Simulation summary

V3Ni9Cu2Zn2 (P21/m) by DFT-r2SCAN → volume of the unit cell 359.0 Å³, number of atoms in the cell 32
CrMnCoSi (F-43m) by DFT-PBEsol (remark: doubtful) → volume of the unit cell (Z = 4) 175.0 Å³, volume per atom 10.94 Å³
KNaZnS<sub>2</sub> (C2/c) by DFT-HSE06 → volume of the unit cell 498.5 Å³, number of atoms in the cell 20
MgCd<sub>4</sub>SeTe<sub>4</sub> (Imm2) by DFT-PBEsol → volume of the unit cell 651.4 Å³, number of formula units Z 2
antimony arsenide (R3m) by r2SCAN+D4 → volume of the unit cell (hexagonal axes, 6 atoms) 155.6 Å³, volume per atom 25.93 Å³
RbAg<sub>2</sub>F<sub>5</sub> (Cmmm) by DFT-r2SCAN → volume of the unit cell 259.0 Å³, number of formula units Z 2, volume per atom 16.19 Å³
Sn<sub>3</sub>S<sub>5</sub>Se (P3m1) by PBE+D3(BJ) → volume of the unit cell 207.1 Å³, number of atoms in the cell 9
Bi<sub>7</sub>O<sub>5</sub>F<sub>11</sub> (C2) by DFT-PBEsol → volume of the unit cell 677.4 Å³, number of atoms in the cell 46
Na<sub>2</sub>HgSn (F-43m) by DFT-PBEsol → volume of the unit cell (16 atoms) 373.1 Å³, volume per atom 23.32 Å³
ordered GaP<sub>0.2</sub>As<sub>0.8</sub> (I-4) by DFT (LDA) → volume of the unit cell (20 atoms) 431.2 Å³, volume per atom 21.56 Å³
BaIn2O4 (I4/mmm) by PBEsol+D3(BJ) → volume of the unit cell 203.7 Å³, number of formula units Z 2
magnesium indium selenide (P-42m) by DFT-PBEsol → volume of the unit cell 194.8 Å³, number of formula units Z 1
Zr2GaSe3S (C2/m) by PET-OMat-S (machine-learned potential) → volume of the unit cell (28 atoms) 731.5 Å³
PtSeS (P2/m) by rVV10 → volume of the unit cell 255.7 Å³, number of atoms in the cell 12
RbKMgCl<sub>4</sub> (I4mm) by rSCAN → volume of the unit cell (14 atoms) 389.3 Å³
TlCrO<sub>4</sub> (Pnma) by DFT-r2SCAN → volume of the unit cell 738.2 Å³, number of formula units Z 8, volume per atom 15.38 Å³
CaRuO2Se (P4/mmm) by DFT-PBE → volume of the unit cell (Z = 1) 81.35 Å³
Ga<sub>2</sub>Ge<sub>2</sub>O<sub>7</sub> (Fd-3m) by DFT-PBEsol → volume of the unit cell (Z = 8) 849.2 Å³
W2TiC3 (I4/mmm) by vdW-DF2 → volume of the unit cell (12 atoms) 132.5 Å³, volume per atom 11.04 Å³
W<sub>4</sub>ReMo<sub>3</sub>Sn<sub>4</sub> (Amm2) by PET-OMat-S (machine-learned potential) → volume of the unit cell (24 atoms) 456.6 Å³
TaFe3Sb2 (P-4m2) by DFT-r2SCAN → volume of the unit cell (6 atoms) 103.9 Å³
LiHAs<sub>2</sub>O<sub>6</sub> (R32) by PBE+D3(BJ) → volume of the unit cell (hexagonal axes, 30 atoms) 245.7 Å³, volume per atom 8.192 Å³
PdPt<sub>3</sub>In (Pnma) by DFT-r2SCAN → volume of the unit cell 318.8 Å³, number of formula units Z 4
RuRhAu<sub>2</sub> (I-4m2) by OFR2 → volume of the unit cell 121.6 Å³, number of atoms in the cell 8
EuNiGe3 (I4mm) by N12 → volume of the unit cell (Z = 2) 176.7 Å³
zinc tin trioxide (Amm2) by DFT-HSE06 → volume of the unit cell 167.3 Å³, number of formula units Z 2
Na<sub>2</sub>MgNpSe<sub>4</sub> (P2/m) by DFT-r2SCAN → volume of the unit cell 197.1 Å³, number of formula units Z 1
HfTiFe<sub>3</sub>P<sub>2</sub> (R3m) by DFT-PBEsol → volume of the unit cell (hexagonal axes, 21 atoms) 260.7 Å³
FrCs3H4O4 (Cm) by DFT-HSE06 → volume of the unit cell 474.5 Å³, number of formula units Z 2
LiLa<sub>2</sub>CuO<sub>2</sub>S<sub>2</sub> (P-4m2) by DFT-PBEsol → volume of the unit cell (Z = 1) 131.8 Å³, volume per atom 16.47 Å³
SiGe (Imm2) by DFT-HSE06 → volume of the unit cell 180.4 Å³, number of formula units Z 4, volume per atom 22.55 Å³
CmMnAsO (P4/nmm) by DFT-r2SCAN → volume of the unit cell 143.4 Å³, number of atoms in the cell 8